Calculations on FePS3 (space group C2/m) with r2SCAN+rVV10 (remark: other calculations of this phase find no net moment) yield a total magnetic moment of 4.0 μB/formula unit. Calculations on CrSbS<sub>2</sub> (space group C2/m, No. 12) with HSE12s yield a total magnetic moment of 0.00 μB/formula unit. With r2SCAN+U, we obtain for CaGd15Ti15SiO48 (space group P1) a total magnetic moment of 90.00 μB/formula unit. With r2SCAN+U, we obtain for MnBa<sub>2</sub>O<sub>3</sub> (space group C2/c, No. 15) a total magnetic moment of 0.00 μB/formula unit. Calculations on Au<sub>3</sub>Mn (space group I4/mmm, No. 139) with GGA-PBE yield a total magnetic moment of 0.00 μB/formula unit. With GGA-PBEsol, we obtain for Ta<sub>3</sub>MnLi<sub>2</sub>O<sub>8</sub> (space group R3m, No. 160) (remark: another spin order may be lower) a total magnetic moment of 4.30 μB/formula unit. With r2SCAN+rVV10, we obtain for V<sub>2</sub>Cs<sub>3</sub>Cl<sub>9</sub> (space group P-3m1, No. 164) a total magnetic moment of 0.00 μB/formula unit. Calculations on FeOs<sub>2</sub>O<sub>6</sub> (space group P2<sub>1</sub>/c, No. 14) with PBE+U yield a total magnetic moment of 0.00 μB/formula unit.